Simulation summary

Calculations on MgPd5Al2 (space group I4/mmm) with EAM (force field) (remark: doubtful: it relaxed to a cell whose proportions differ from the given one's by over 8%) yield a bulk modulus of 140 GPa.

Calculations on Ga₂Na₂SeS₂ (space group C2/m) with DFT-r2SCAN yield an energy above hull of 3 meV/atom, a cohesive energy of 3.39 eV/atom and a density of 3.50 g/cm³.

With Boltzmann equation in r2SCAN+rVV10, we obtain for ZnCdHg₂Se₄ (space group I4̄2m) (temperature: 300) a mean lattice thermal conductivity at 300 K by the Boltzmann equation in r2SCAN of 0.70 W/(m K), a lattice thermal conductivity in its worst direction at 300 K by the Boltzmann equation in r2SCAN of 0.48 W/(m K), a ratio of the best direction's lattice thermal conductivity to the worst's at 300 K by the Boltzmann equation in r2SCAN of 1.68, a mean width of the phonons, as a share of their frequency, in r2SCAN with dispersion forces at 300 K of 5.6 % and a share of the lattice thermal conductivity that is tunnelling between modes at 300 K by the Boltzmann equation in r2SCAN of 16.04 %.

Calculations on K4Mn3F12 (space group I41/amd) with r2SCAN+U yield a Neel temperature of 117 K, a mean field temperature of 207 K, a Curie Weiss temperature of -33 K, a magnon bandwidth of 37 meV and a fastest magnon speed of 5.4 km/s.